With r2SCAN, we obtain for the (110) surface of In2GeSTe2 (space group I4mm) (5.9 Å film) a surface energy of 0.1 J/m².

With r2SCAN, we obtain for Mn7Co (space group Im-3m) an electrons per atom (filled shells, Mn 3d) of 5.6, a band centre from the Fermi level (filled shells, Mn 3d) of -3.43 eV, an electrons per atom (filled shells, Co 3d) of 7.8 and a band centre from the Fermi level (filled shells, Co 3d) of -2.23 eV.

Calculations on Mo2Ta2S3Te5 (space group P3m1) with rVV10 yield a net magnetic moment of 0.1 μB per atom.

With r2SCAN, we obtain for the (0001) surface of Hf6PtAl2 (space group P-62m) (ending in Hf3Pt over Hf3Al2) a work function of 3.6 eV.

With PET-MAD-S 1.6 (machine-learned potential), we obtain for In3Ga3AsP5 (space group Pm) a volume of 24 Å³ per atom.

With r2SCAN+rVV10, we obtain for C10H16ClN2S4Sb (space group P-1) an energy above hull of 138 meV/atom, a cohesive energy of 4.28 eV/atom, a density of 1.97 g/cm³ and a formation energy with spin-orbit coupling of -0.151 eV/atom.

Calculations on IrRu3 intermetallic (space group Pm-3m) with HSE06 yield a computed band gap of 0.0 eV.

Calculations on Zr5AlSn3 intermetallic (space group P63/mcm) with LDA yield a density of states within about 0.4 eV of the Fermi level of 0.677 states/eV per atom.

With CHGNet 0.3.0 (machine-learned potential), we obtain for chalcopyrite CuInTe2 (+1.8% shear strain between [110] and [001]) a lowest optical phonon at the zone centre (negative if imaginary) of 18.20 cm⁻¹.

With HSE06, we obtain for paraelectric LiTaO3 (+4.5% shear strain between [0001] and [1-100]) a mean distance to the nearest neighbour of 1.967 Å, a shortest distance from O to its first shell of neighbours of 1.965 Å and a longest distance from O to its first shell of neighbours of 2.003 Å.

Calculations on the barium nickel rhodium oxide Ba2NiRhO6 (space group Fm-3m) with r2SCAN+U yield a nearest neighbours (Rh–O) of 1.94 Å, a nearest neighbours (Ni–O) of 2.07 Å and a nearest neighbours (Ba–O) of 2.84 Å.

Calculations on NaGeIO6 (space group P312) with r2SCAN yield a shear modulus of 40 GPa and a Young's modulus of 102 GPa.

With r2SCAN+U, we obtain for CsVF5 (space group C2/c) a volume of 19 Å³ per atom.

Calculations on Zr3CoCu2 intermetallic (space group Cmmm) with r2SCAN yield an interband ε2 (3 eV) of 12 and an interband ε2 (5 eV) of 9.8.

With r2SCAN, we obtain for SrCaGaGeN (space group P21/m) (at 600 K) a cubic forces at classical thermal displacements percent of harmonic of 26, a four phonon percent of heat carrying phonons scattering of 12 and a tunnelling percent of conductivity of 10.

Calculations on the lithium silver gallium bromide LiAgGaBr5 (space group C2/c) with r2SCAN+rVV10 yield an energy above hull of 59 meV/atom, a cohesive energy of 2.87 eV/atom and a density of 4.31 g/cm³.

With PET-MAD-S 1.6 (machine-learned potential), we obtain for CaSiCl6 (space group Fm-3m) (remark: without LO-TO splitting) a highest zone-center phonon frequency of 380 cm⁻¹.

Calculations on Y3Fe4B4C3 (space group I4/mmm) with r2SCAN yield a log moment slope with log volume of 1.52 and a hydrostatic bulk modulus of 130 GPa.

With r2SCAN + SOC, we obtain for the barium calcium zinc phosphide BaCaZnP2 (space group Cmc21) a valence spin splitting of 0.00 meV and a conduction spin splitting of 6 meV.

Calculations on holes in Ba3As2P (space group P-62m) with HSE06 + SOC yield a Seebeck coefficient at 600 K (doping 1e+18 per cm³) of 627 μV/K, a Seebeck coefficient at 600 K (doping 1e+19 per cm³) of 431 μV/K, a Seebeck coefficient at 600 K (doping 1e+20 per cm³) of 249 μV/K and a Seebeck coefficient at 600 K (doping 1e+21 per cm³) of 132 μV/K.

Calculations on a fluorine-for-selenium substitution in ZnIn2Te3Se (space group P1) with r2SCAN+rVV10 with HSE06 band edges yield a zero phonon line (electron capture at charge 0) of 1.14 eV, a relaxation energy (electron capture at charge 0) of 0.78 eV, a mean phonon energy (electron capture at charge 0) of 16 meV, a lower bound on the Huang Rhys factor (electron capture at charge 0) of 49.1 and a classical barrier to nonradiative capture (electron capture at charge 0) of 0.04 eV.

With r2SCAN, we obtain for ThCd2Pb intermetallic (space group P4/mmm) a resistivity times mean free path along worst axis of 16.2 ×10⁻¹⁶ Ω m².

Calculations on Ti2FeNi intermetallic (space group P4/mmm) with r2SCAN yield an interband ε2 (0.5 eV) of 23, an interband ε2 (0.75 eV) of 21, an interband ε2 (1 eV) of 24, an interband ε2 (1.25 eV) of 21, an interband ε2 (1.5 eV) of 19 and an interband ε2 (2 eV) of 20.

With r2SCAN+rVV10, we obtain for the (0001) surface of HgIn4As4Se (space group R3m) (ending in As over In, As, In, As, In and As and, on the other side, ending in Hg over Se) a mean surface energy of 0.95 J/m² and a mean tensile surface stress averaged over directions of 0.3 N/m.

With r2SCAN, we obtain for ScPtGe (space group Pnma) a root mean square Fermi speed of 0.54 ×10⁶ m/s, a coupling weighted logarithmic mean phonon energy of 13 meV, a coupling weighted root mean square phonon energy of 16 meV, a lambda times mean square phonon energy of 120 meV², a phonon energy below which half of lambda lies of 13 meV and a highest phonon energy of 34 meV.

Calculations on Ge_{i} migration in hafnium zirconium oxide HfZrO4 (space group Pc) (ordered ferroelectric, q=+4) with r2SCAN yield a migration barrier (along [1 0 0]) of 2.21 eV, a upper bound on the migration barrier (within the (0 1 0) plane) of 2.84 eV and a upper bound on the migration barrier (in all three dimensions) of 3.71 eV.

Calculations on a phosphorus antisite on the tin site in beryllium tin phosphide BeSnP2 (space group I-42d) with r2SCAN with HSE06 band edges yield a transition level above valence band (+1/0) of 1.31 eV and a transition level below conduction band (+1/0) of 0.33 eV.

With PBEsol+DMFT, we obtain for VRhSn intermetallic (space group F-43m) a largest lasting moment of a d shell in the paramagnet of 0.116 μB and a largest instantaneous moment of a d shell of 1.993 μB.

With r2SCAN+rVV10, we obtain for the cesium lithium plutonium bromide CsLiPuBr5 (space group C2/c) an electron mass (at 3° from c) of 9.7 m_e and an electron mass (along b) of 39 m_e.

Calculations on an In0.875Ga0.125Sb/InAs0.1875Sb0.8125 heterostructure, coherently strained to (001)-oriented In0.875Ga0.125Sb with HSE06 + SOC (remark: a layer has next to no gap) yield an electron barrier from the first layer into the second of -0.166 eV, a hole barrier from the first layer into the second of 0.058 eV, a computed first layer's gap of 0.051 eV and a computed second layer's gap of -0.057 eV.

With r2SCAN+rVV10, we obtain for Fm-3m Co2FeAl(100) on R-3m NaLuS2(10-14) a shortest distance across of 2.31 Å and an interface dipole of 0.94 eV.

With r2SCAN, we obtain for CuAu6 intermetallic (space group P4/mmm) a permittivity at 633 nm (ε1) of -10 and a permittivity at 633 nm (ε2) of 9.4.